Computed values

Calculations on MgP2 (Pna21) with r²SCAN yield a lowest zone-center optical phonon frequency (negative if imaginary) of 67.84 1/cm, an average high-frequency dielectric constant of 6.788 and a static refractive index n(0) averaged over directions of 2.605.
With r²SCAN+rVV10, we obtain for C10H14CoN8O2 (C2/m) a principal component of the electric field gradient at the cobalt site of -12.1 ×10²¹ V/m², a (Vxx − Vyy)/Vzz at the Co site of 0.51, a magnitude of the Co quadrupole coupling constant of 123 MHz, a highest Co NQR frequency of 25.6 MHz, a principal component of the electric field gradient at the oxygen site of -11.9 ×10²¹ V/m² and a (Vxx − Vyy)/Vzz at the O site of 0.63.
Calculations on PbTiO3 (C2/c) with r²SCAN yield a principal component of the electric field gradient at the lead site of -29.5 ×10²¹ V/m² and a (Vxx − Vyy)/Vzz at the Pb site of 0.26.
With r²SCAN, we obtain for LiBaPt2Sn2 (P-3m1) a magnitude of the Ba quadrupole coupling constant of 52.0 MHz, a highest Ba NQR frequency of 26.0 MHz, a principal component of the electric field gradient at the tin site of 9.53 ×10²¹ V/m² and a (Vxx − Vyy)/Vzz at the Sn site of 0.00.
With r²SCAN with HSE06 band edges, we obtain for La at the Ca position (LaCa) in CaGe2O5 (Pbam) (in the growth that favours it most) an energy of formation for net charge +1 with the electron chemical potential at the VBM of -3.06 eV and an energy of formation for net charge 0 with the electron chemical potential at the VBM of 1.78 eV.
With r²SCAN, we obtain for Ni13Co2 (C2/m) a ρ of 9.254 g/cm³, a mean nearest-neighbour distance of 2.443 Å, an a-axis lattice constant of 10.43 Å, a lattice parameter b of 3.490 Å, a unit-cell edge length c of 8.859 Å and a β (conventional cell) of 101.3 degrees.
Calculations on the CsSbTeO6 (013) surface (Imma) with r²SCAN (remark: may be polar) yield a surface formation energy of 1.2 J/m^2.
Calculations on Cs2ZrBr4Cl2 (C2/m) with r²SCAN+rVV10 yield an energy above the ground-state hull of 16 meV atom⁻¹, an E_coh of 3.86 eV per atom and a ρ of 4.17 g/cm³.
With r²SCAN+U, we obtain for orthorhombic LuFeO3 (Pnma) an rms displacement u_rms of Lu along [100] at T = 298 K of 0.060 Å, a √⟨u_b²⟩ of Lu at 298 K of 0.076 Å, an rms displacement of Lu along c at 298 K of 0.068 Å, an rms displacement u_rms of Fe along [100] at T = 298 K of 0.063 Å, a √⟨u_b²⟩ of Fe at 298 K of 0.063 Å and an rms displacement of Fe along c at 298 K of 0.063 Å.
With r²SCAN+rVV10, we obtain for the interface between Au(001) and MgO(001) (rock salt structure) (remark: this method failed a lab check: a work of adhesion's change between two substrates) a work of separation of 0.790 J/m^2, an adhesion work (no more than twice the surface energy of the metal) of 0.793 J/m^2 and a Young's contact angle of 116 degrees. Measurements on Au on MgO find a work of adhesion of 0.67 J/m² ((100) face, solid metal particles, ultrahigh vacuum, HRTEM particle shape).
Calculations on Li4Ni5O10 (P-1) with r²SCAN+U yield a volume per atom of 9 Å³/atom.
Calculations on Eu2ZnP2 (Cmc21) with r²SCAN yield a per-atom electron population of the occupied Eu(5d) states of 1.7, a per-atom electron population of the occupied Eu(4f) states of 6.9, a centre of gravity of the occupied Eu 4f states with respect to the Fermi energy of -0.38 eV, a per-atom electron population of the occupied Zn(3d) states of 9.9, a centre of gravity of the occupied Zn 3d states with respect to the Fermi energy of -8.15 eV and a per-atom electron population of the occupied P(3p) states of 4.0.
Calculations on Sn5BiSb4 (I4/mmm) with v2-sregTM yield a calculated band gap of 0.0 eV.
Calculations on the K0.5Ag0.5Ta0.25Nb0.75O3/Sr0.5Pb0.5ZrO3 heterojunction, (001) orientation, at the in-plane lattice constant of CaZr0.5Hf0.5O3 with a dielectric-dependent hybrid with spin–orbit coupling yield a band offset VBM(K0.5Ag0.5Ta0.25Nb0.75O3) − VBM(Sr0.5Pb0.5ZrO3) of -0.620 eV, a calculated band gap of K0.5Ag0.5Ta0.25Nb0.75O3 of 2.795 eV and a calculated band gap of Sr0.5Pb0.5ZrO3 of 4.045 eV.
With r²SCAN, we obtain for LaYGe (Cm) a distance between the nearest yttrium and germanium atoms of 2.93 Å and a distance between the nearest lanthanum and germanium atoms of 3.10 Å.
Calculations on ordered Hf0.5Zr0.5GeO4 (I-4m2) with r²SCAN yield an incompressibility of 217 GPa.
Calculations on TlHgCl3 (Pnma) with PET-MAD-S 1.6 (machine-learned potential) yield a volume per atom of 28 Å³/atom.
Calculations on the InSbSe2 (11-20) surface (R-3m) (10.4 Å film) with LDA (remark: doubtful: it includes the strain energy of another functional's geometry) yield a surface formation energy of 0.5 J/m^2.
With HSE06, we obtain for CsGa2H3P2O10 (P21/c) a calculated band gap of 6.5 eV.
With r²SCAN, we obtain for Nb3Ni6Al2 (Im-3m) an average QTAIM charge of Nb of 0.78 e, an average QTAIM charge of Ni of -0.93 e and an average QTAIM charge of Al of 1.63 e.
With r²SCAN, we obtain for PtS (P42/m) (+1.5% shear strain between [100] and [001]) an electron band mass of 0.71 m₀.
With r²SCAN, we obtain for amorphous Ti60Ta20Zr20 (remark: a learned potential made the glass; some cells are partly ordered) a ρKG(300 K) of 159 μΩ·cm.
Calculations on KTlRe2O8 (Pmn21) with r²SCAN yield a calculated band gap of 4.2 eV.
Calculations on Rh4Zn2GaGe (P4/mmm) with r²SCAN yield an absorptive part of the interband relative permittivity at 3 eV of 13 and an absorptive part of the interband relative permittivity at 5 eV of 4.5.